| Formula | Symmetry | Theory | Conventional cell volume (18 atoms) [Å³] |
|---|---|---|---|
| TaPt2S6 | C2/m | r2SCAN+D3(BJ) | 349.1 |